{"compound": "GdIrBN", "space_group": "P4/nmm", "method": "DFT (r2SCAN)", "electric field gradient (EFG) Vzz at gadolinium nuclei [×10²¹ V/m²]": -22.7, "electric field gradient asymmetry η at the gadolinium nucleus": 0.00, "magnitude of CQ(Gd) [MHz]": 698, "highest zero-field quadrupole resonance frequency of the Gd nuclei [MHz]": 349, "electric field gradient asymmetry η at the boron nucleus": 0.00}
{"compound": "CaYAgSe2S", "space_group": "Cmcm", "method": "DFT (r2SCAN)", "electric field gradient (EFG) Vzz at silver nuclei [×10²¹ V/m²]": 2.50, "electric field gradient asymmetry η at the silver nucleus": 0.10, "electric field gradient (EFG) Vzz at calcium nuclei [×10²¹ V/m²]": -1.35, "electric field gradient asymmetry η at the calcium nucleus": 0.76, "magnitude of CQ(Ca) [MHz]": 1.34, "highest zero-field quadrupole resonance frequency of the Ca nuclei [MHz]": 0.269}
{"compound": "MgCoSi2O6", "space_group": "C2/c", "method": "r²SCAN+U", "electric field gradient (EFG) Vzz at magnesium nuclei [×10²¹ V/m²]": -2.81, "electric field gradient asymmetry η at the magnesium nucleus": 0.11, "magnitude of CQ(Mg) [MHz]": 13.5, "highest zero-field quadrupole resonance frequency of the Mg nuclei [MHz]": 4.04, "electric field gradient (EFG) Vzz at cobalt nuclei [×10²¹ V/m²]": 11.0, "electric field gradient asymmetry η at the cobalt nucleus": 0.18}
{"compound": "Y4GeSiS2", "space_group": "I-4m2", "method": "DFT (r2SCAN)", "electric field gradient (EFG) Vzz at germanium nuclei [×10²¹ V/m²]": -0.54, "electric field gradient asymmetry η at the germanium nucleus": 0.00, "magnitude of CQ(Ge) [MHz]": 2.56, "highest zero-field quadrupole resonance frequency of the Ge nuclei [MHz]": 0.426, "electric field gradient (EFG) Vzz at silicon nuclei [×10²¹ V/m²]": -0.39, "electric field gradient asymmetry η at the silicon nucleus": 0.00}
{"compound": "Y2Ta2C3", "space_group": "C2/m", "method": "DFT (r2SCAN)", "electric field gradient (EFG) Vzz at yttrium nuclei [×10²¹ V/m²]": -2.39, "electric field gradient asymmetry η at the yttrium nucleus": 0.95, "electric field gradient (EFG) Vzz at tantalum nuclei [×10²¹ V/m²]": -40.7, "electric field gradient asymmetry η at the tantalum nucleus": 0.71, "magnitude of CQ(Ta) [MHz]": 3119, "highest zero-field quadrupole resonance frequency of the Ta nuclei [MHz]": 633}
{"compound": "SrFeF6", "space_group": "R-3m", "method": "r²SCAN+U", "electric field gradient (EFG) Vzz at fluorine nuclei [×10²¹ V/m²]": 13.7, "electric field gradient asymmetry η at the fluorine nucleus": 0.32}
{"compound": "Na3Tl3CoBr8", "space_group": "R-3m", "method": "r²SCAN+U+rVV10", "electric field gradient (EFG) Vzz at sodium nuclei [×10²¹ V/m²]": 0.33, "electric field gradient asymmetry η at the sodium nucleus": 0.36, "magnitude of CQ(Na) [MHz]": 0.835, "highest zero-field quadrupole resonance frequency of the Na nuclei [MHz]": 0.426, "electric field gradient (EFG) Vzz at thallium nuclei [×10²¹ V/m²]": -8.51, "electric field gradient asymmetry η at the thallium nucleus": 0.55}
{"compound": "RbTl2TiBr6", "space_group": "P-1", "method": "r²SCAN+U+rVV10", "electric field gradient (EFG) Vzz at rubidium nuclei [×10²¹ V/m²]": 3.70, "electric field gradient asymmetry η at the rubidium nucleus": 0.08, "magnitude of CQ(Rb) [MHz]": 11.9, "highest zero-field quadrupole resonance frequency of the Rb nuclei [MHz]": 5.97, "electric field gradient (EFG) Vzz at thallium nuclei [×10²¹ V/m²]": 1.40, "electric field gradient asymmetry η at the thallium nucleus": 0.94}
{"compound": "CsMoO3(IO3)", "space_group": "Pna21", "method": "DFT (r2SCAN)", "electric field gradient (EFG) Vzz at cesium nuclei [×10²¹ V/m²]": 4.73, "electric field gradient asymmetry η at the cesium nucleus": 0.85, "magnitude of CQ(Cs) [MHz]": 0.393, "highest zero-field quadrupole resonance frequency of the Cs nuclei [MHz]": 0.078, "electric field gradient (EFG) Vzz at molybdenum nuclei [×10²¹ V/m²]": 9.48, "electric field gradient asymmetry η at the molybdenum nucleus": 0.34}
{"compound": "C10H8F3NO3S", "space_group": "P21", "method": "r²SCAN+rVV10", "electric field gradient (EFG) Vzz at nitrogen nuclei [×10²¹ V/m²]": -9.81, "electric field gradient asymmetry η at the nitrogen nucleus": 0.22, "magnitude of CQ(N) [MHz]": 4.85, "highest zero-field quadrupole resonance frequency of the N nuclei [MHz]": 3.91, "electric field gradient (EFG) Vzz at sulfur nuclei [×10²¹ V/m²]": -20.3, "electric field gradient asymmetry η at the sulfur nucleus": 0.36}
{"compound": "SrAg2Al", "space_group": "R-3m", "method": "DFT (r2SCAN)", "electric field gradient (EFG) Vzz at strontium nuclei [×10²¹ V/m²]": -5.04, "electric field gradient asymmetry η at the strontium nucleus": 0.00, "magnitude of CQ(Sr) [MHz]": 37.2, "highest zero-field quadrupole resonance frequency of the Sr nuclei [MHz]": 6.20, "electric field gradient (EFG) Vzz at silver nuclei [×10²¹ V/m²]": 12.0, "electric field gradient asymmetry η at the silver nucleus": 0.00}
{"compound": "Cu2ZnSnS4", "space_group": "I-42m", "method": "DFT (r2SCAN)", "electric field gradient (EFG) Vzz at copper nuclei [×10²¹ V/m²]": -1.18, "electric field gradient asymmetry η at the copper nucleus": 0.00, "magnitude of CQ(Cu) [MHz]": 6.25, "highest zero-field quadrupole resonance frequency of the Cu nuclei [MHz]": 3.13, "electric field gradient (EFG) Vzz at zinc nuclei [×10²¹ V/m²]": 0.33, "electric field gradient asymmetry η at the zinc nucleus": 0.00}
{"compound": "Rb2Pd3S4", "space_group": "Fmmm", "method": "DFT (r2SCAN)", "electric field gradient (EFG) Vzz at rubidium nuclei [×10²¹ V/m²]": -2.99, "electric field gradient asymmetry η at the rubidium nucleus": 0.06, "magnitude of CQ(Rb) [MHz]": 9.64, "highest zero-field quadrupole resonance frequency of the Rb nuclei [MHz]": 4.82, "electric field gradient (EFG) Vzz at sulfur nuclei [×10²¹ V/m²]": -1.74, "electric field gradient asymmetry η at the sulfur nucleus": 0.40}
{"compound": "Sr2NiRhZn6", "space_group": "Fm-3m", "method": "DFT (r2SCAN)", "electric field gradient (EFG) Vzz at strontium nuclei [×10²¹ V/m²]": 0.00, "electric field gradient (EFG) Vzz at nickel nuclei [×10²¹ V/m²]": 0.00, "electric field gradient (EFG) Vzz at rhodium nuclei [×10²¹ V/m²]": 0.00, "electric field gradient (EFG) Vzz at zinc nuclei [×10²¹ V/m²]": -12.1, "electric field gradient asymmetry η at the zinc nucleus": 0.00, "magnitude of CQ(Zn) [MHz]": 35.7}
{"compound": "Ti6Fe5Ge", "space_group": "Immm", "method": "DFT (r2SCAN)", "electric field gradient (EFG) Vzz at germanium nuclei [×10²¹ V/m²]": 1.06, "electric field gradient asymmetry η at the germanium nucleus": 0.33, "magnitude of CQ(Ge) [MHz]": 5.00, "highest zero-field quadrupole resonance frequency of the Ge nuclei [MHz]": 0.826}
{"compound": "RaYCuSe3", "space_group": "Cmcm", "method": "r²SCAN+rVV10", "electric field gradient (EFG) Vzz at radium nuclei [×10²¹ V/m²]": -5.78, "electric field gradient asymmetry η at the radium nucleus": 0.89, "electric field gradient (EFG) Vzz at yttrium nuclei [×10²¹ V/m²]": 1.43, "electric field gradient asymmetry η at the yttrium nucleus": 0.68, "electric field gradient (EFG) Vzz at copper nuclei [×10²¹ V/m²]": -0.96, "electric field gradient asymmetry η at the copper nucleus": 0.36}
{"compound": "CaPdPt", "space_group": "Imma", "method": "DFT (r2SCAN)", "electric field gradient (EFG) Vzz at calcium nuclei [×10²¹ V/m²]": 0.21, "electric field gradient asymmetry η at the calcium nucleus": 0.84, "magnitude of CQ(Ca) [MHz]": 0.202, "highest zero-field quadrupole resonance frequency of the Ca nuclei [MHz]": 0.040, "electric field gradient (EFG) Vzz at palladium nuclei [×10²¹ V/m²]": -11.3, "electric field gradient asymmetry η at the palladium nucleus": 0.14}
{"compound": "RhGaGe2", "space_group": "Cmcm", "method": "DFT (r2SCAN)", "electric field gradient (EFG) Vzz at germanium nuclei [×10²¹ V/m²]": 4.30, "electric field gradient asymmetry η at the germanium nucleus": 0.35, "magnitude of CQ(Ge) [MHz]": 20.4, "highest zero-field quadrupole resonance frequency of the Ge nuclei [MHz]": 3.36}
{"compound": "C11H9FN2O3", "space_group": "P-1", "method": "r²SCAN+rVV10", "electric field gradient (EFG) Vzz at fluorine nuclei [×10²¹ V/m²]": 27.4, "electric field gradient asymmetry η at the fluorine nucleus": 0.17}
{"compound": "BaHfN2", "space_group": "P4/nmm", "method": "DFT (r2SCAN)", "electric field gradient (EFG) Vzz at barium nuclei [×10²¹ V/m²]": 10.3, "electric field gradient asymmetry η at the barium nucleus": 0.00, "magnitude of CQ(Ba) [MHz]": 58.9, "highest zero-field quadrupole resonance frequency of the Ba nuclei [MHz]": 29.4, "electric field gradient (EFG) Vzz at hafnium nuclei [×10²¹ V/m²]": 7.12, "electric field gradient asymmetry η at the hafnium nucleus": 0.00}
{"compound": "LaFeNiAs2", "space_group": "I-4m2", "method": "DFT (r2SCAN)", "electric field gradient (EFG) Vzz at nickel nuclei [×10²¹ V/m²]": 0.28, "electric field gradient asymmetry η at the nickel nucleus": 0.19, "magnitude of CQ(Ni) [MHz]": 1.09, "highest zero-field quadrupole resonance frequency of the Ni nuclei [MHz]": 0.547, "electric field gradient (EFG) Vzz at arsenic nuclei [×10²¹ V/m²]": 5.89, "electric field gradient asymmetry η at the arsenic nucleus": 0.32}
{"compound": "Sc4GaC2Bi", "space_group": "P-6m2", "method": "DFT (r2SCAN)", "electric field gradient (EFG) Vzz at bismuth nuclei [×10²¹ V/m²]": -82.1, "electric field gradient asymmetry η at the bismuth nucleus": 0.00, "magnitude of CQ(Bi) [MHz]": 838, "highest zero-field quadrupole resonance frequency of the Bi nuclei [MHz]": 140}
{"compound": "LaCoPN", "space_group": "P4/nmm", "method": "DFT (r2SCAN)", "electric field gradient (EFG) Vzz at lanthanum nuclei [×10²¹ V/m²]": -5.00, "electric field gradient asymmetry η at the lanthanum nucleus": 0.00, "magnitude of CQ(La) [MHz]": 24.9, "highest zero-field quadrupole resonance frequency of the La nuclei [MHz]": 5.33, "electric field gradient (EFG) Vzz at cobalt nuclei [×10²¹ V/m²]": -4.19, "electric field gradient asymmetry η at the cobalt nucleus": 0.00}
{"compound": "CaLa2SnN", "space_group": "P4/mmm", "method": "r²SCAN+rVV10", "electric field gradient (EFG) Vzz at calcium nuclei [×10²¹ V/m²]": -6.68, "electric field gradient asymmetry η at the calcium nucleus": 0.00, "magnitude of CQ(Ca) [MHz]": 6.59, "highest zero-field quadrupole resonance frequency of the Ca nuclei [MHz]": 1.41, "electric field gradient (EFG) Vzz at lanthanum nuclei [×10²¹ V/m²]": -27.1, "electric field gradient asymmetry η at the lanthanum nucleus": 0.02}